| Compound | Symmetry | Functional | Result |
|---|---|---|---|
| rock-salt MnO | Fm-3m | spin-polarised G0W0@r2SCAN (with PBE+U's spin-orbit coupling added) | exchange splitting of the conduction band edge from G0W0 on top of r2SCAN including spin-orbit coupling 0.00 eV; E$_{g}$ (r²SCAN+G₀W₀+SOC) 2.81 eV; position of the lowest empty d state relative to the CBM from r²SCAN-based G₀W₀ with spin-orbit coupling 1.74 eV |
| cubic Zn$_{2}$MgEr | Fm$\bar{3}$m | PBEsol, Reuss's bound at 300 K | PBEsol-calculated K$_{Reuss}$ at 300 K 65.1 GPa |
| Ga2ScInN4 | R-3m | GGA-PBEsol | lowest ω$_{opt}$(Γ) (< 0 if imaginary) 100.3 1/cm; mean κ$_{lat}$ (T = 300 K) 5.545 W/(m·K); lattice thermal conductivity perpendicular to the c axis at 300 K 6.063 W/(m·K); c-axis phonon thermal conductivity κ$_{ph}$ at T = 300 K 4.511 W/(m·K); lattice thermal conductivity (κ$_{xx}$ + κ$_{yy}$ + κ$_{zz}$)/3 at 300 K with one isotope per element 5.563 W/(m·K) |
| TiTaAl2 | P4/mmm | MACE-MPA-0 (machine-learned potential) | lowest ω$_{opt}$(Γ) (< 0 if imaginary) 111.8 1/cm |